r2SCAN meta-GGA gives AlGaP₂ (space group R3m, #160) an a-axis CTE at 300 K of 4.5 ×10⁻⁶ K⁻¹, an αb (300 K) of 4.5 ×10⁻⁶ K⁻¹ and a c-axis CTE at 300 K of 4.1 ×10⁻⁶ K⁻¹.
r2SCAN meta-GGA predicts that N₂TiZr (space group P4/mmm, #123) has an a-axis CTE at 300 K of 8.8 ×10⁻⁶ K⁻¹, an αb (300 K) of 8.8 ×10⁻⁶ K⁻¹ and a c-axis CTE at 300 K of 7.3 ×10⁻⁶ K⁻¹.
As measured, SrRuO3 (Pnma) has a linear thermal expansion coefficient of 10.3 10⁻⁶/K (mean coefficient, undoped, dilatometry and HT-XRD). r2SCAN meta-GGA predicts that orthorhombic monostrontium ruthenate has an a-axis CTE at 300 K of 5.0 ×10⁻⁶ K⁻¹, an αb (300 K) of 9.5 ×10⁻⁶ K⁻¹ and a c-axis CTE at 300 K of 10.5 ×10⁻⁶ K⁻¹.
r2SCAN meta-GGA gives wurtzite-derived Mg₂N₃P an a-axis CTE at 300 K of 4.6 ×10⁻⁶ K⁻¹, an αb (300 K) of 5.7 ×10⁻⁶ K⁻¹ and a c-axis CTE at 300 K of 4.7 ×10⁻⁶ K⁻¹.
r2SCAN meta-GGA gives Nb4O5 (space group P42/nmc) an a-axis CTE at 300 K of 5.5 ×10⁻⁶ K⁻¹, an αb (300 K) of 5.5 ×10⁻⁶ K⁻¹ and a c-axis CTE at 300 K of 5.5 ×10⁻⁶ K⁻¹.
r2SCAN meta-GGA gives Ga₃InO₆ (space group P1̄, #2) an a-axis CTE at 300 K of 4.8 ×10⁻⁶ K⁻¹, an αb (300 K) of 5.0 ×10⁻⁶ K⁻¹ and a c-axis CTE at 300 K of 5.5 ×10⁻⁶ K⁻¹.